| formula | method | remark | result |
|---|---|---|---|
| P6₃/mmc chromium aluminum carbide (101̄0)/F4̄3m zinc selenide (110) junction | r2SCAN+rVV10 | this method failed a lab check: work of separation | work of separation 0.89 J/m² |
| R3̄m RbYS₂(101̄1)/I4̄2d silver aluminum sulfide (110) junction | r2SCAN+rVV10 | - | work of separation 0.607 J/m²; shortest distance across 2.24 Å; interface dipole -2.24 eV |
| R3̄m RbLaSe₂(101̄4)/Pnma dicalcium germanide (100) junction | r2SCAN+rVV10 | - | work of separation 0.914 J/m²; shortest distance across 2.77 Å; interface dipole 0.101 eV |
| Fm3̄m calcium fluoride (110)/P6₃mc gallium nitride (112̄0) junction, fit 3 | r2SCAN+rVV10 | - | work of separation 0.832 J/m²; shortest distance across 1.90 Å; interface dipole -2.17 eV |
| Fm3̄m rubidium bromide (100)/P4₃2₁2 zinc diphosphide (001) junction | r2SCAN+rVV10 | - | work of separation 0.409 J/m²; shortest distance across 2.80 Å; interface dipole -2.19 eV |
| R-3m B13C2(0001) on Pnnm FeSe2(001) | r2SCAN+rVV10 | this method failed a lab check: work of separation | work of separation 2.86 J/m² |
| Pm3̄m cesium lead chloride (100)/R3̄c alumina(0001) junction | r2SCAN+rVV10 | - | work of separation 1.03 J/m²; shortest distance across 2.25 Å; interface dipole 0.117 eV |
| Pmc2₁ InGaN₂(110) [wurtzite (10-10)]/I4/mmm bismuth oxyselenide (112) junction | r2SCAN+rVV10 | - | work of separation 1.66 J/m²; shortest distance across 2.24 Å; interface dipole 0.587 eV |
| Pm3̄m SrTl(110)/F4̄3m boron phosphide (110) junction | r2SCAN+rVV10 | this method failed a lab check: work of separation | work of separation 1.45 J/m² |
| P-4m2 InGaP2(100) [zincblende (110)] on P-4m2 InGaAs2(100) [zincblende (110)] | r2SCAN+rVV10 | - | work of separation 1.70 J/m²; shortest distance across 2.38 Å; interface dipole 0.11 eV |
| R-3m Bi2Te3(0001) on P-4m2 Ga2AsP(100) [zincblende (110)] | r2SCAN+rVV10 | - | work of separation 0.31 J/m²; shortest distance across 3.02 Å |
| ruthenium aluminide (110) bonded to B-terminated ditantalum boride (001) (CuAl2 structure) | r2SCAN+rVV10 | this method failed its lab check | work of separation 4.76 J/m²; work of adhesion (at most twice the metal's surface energy) 4.76 J/m²; contact angle 40 degrees |
| Fm3̄m potassium iodide (100)/F4̄3m gallium arsenide (100) junction, fit 2 | r2SCAN+rVV10 | - | work of separation 0.253 J/m²; shortest distance across 2.86 Å; interface dipole -0.934 eV |
| P2₁3 cobalt monosilicide (110)/Ia3̄ dysprosium oxide (110) junction | r2SCAN+rVV10 | this method failed a lab check: work of separation | work of separation 1.43 J/m² |
| Cmc2₁ disilicon dinitride oxide (110)/Pmc2₁ InGaN₂(010) [wurtzite (10-10)] junction | r2SCAN+rVV10 | - | work of separation 1.87 J/m²; shortest distance across 1.75 Å; interface dipole 0.65 eV |
| copper(001) bonded to titanium nitride (001) (rock salt structure) | r2SCAN+rVV10 | - | work of separation 1.83 J/m²; work of adhesion (at most twice the metal's surface energy) 1.83 J/m²; contact angle 95 degrees; spacing 2.34 Å |
| P6₃/mmc chromium aluminum carbide (0001)/Cmcm YGe₃(001) junction | r2SCAN+rVV10 | - | work of separation 3.40 J/m²; shortest distance across 2.31 Å; contact potential 0.65 eV |
| P4/mmm TiAlN₂(001) [rock salt (100)]/P3̄m1 calcium magnesium nitride (0001) junction | r2SCAN+rVV10 | this method failed a lab check: work of separation | work of separation 1.64 J/m² |
| Fm-3m LaTe(100) on P4/nmm ZrSiS(001) | r2SCAN+rVV10 | - | work of separation 0.98 J/m²; shortest distance across 2.80 Å; contact potential -1.89 eV |
| F-43m GaP(110) on I4/mmm RbAgO(110) | r2SCAN+rVV10 | - | work of separation 0.353 J/m²; shortest distance across 3.01 Å; interface dipole 1.64 eV |
| Fm3̄m lanthanum dihydride (110)/Fm3̄m magnesium oxide (100) junction, fit 2 | r2SCAN+rVV10 | this method failed a lab check: work of separation | work of separation 0.810 J/m² |
| R3̄m bismuth selenide (0001)/Fm3̄m germanium telluride (111) junction | r2SCAN+rVV10 | - | work of separation 0.42 J/m²; shortest distance across 3.15 Å |
| Pm-3m ZrIr3(100) on P63/mmc Ti(10-10), fit 3 | r2SCAN+rVV10 | - | work of separation 6.44 J/m²; shortest distance across 2.35 Å; contact potential 1.09 eV |
| P3̄m1 silicon ditelluride (0001)/Pm3̄m ScPd₃(111) junction | r2SCAN+rVV10 | - | work of separation 1.94 J/m²; shortest distance across 2.56 Å; contact potential 0.39 eV |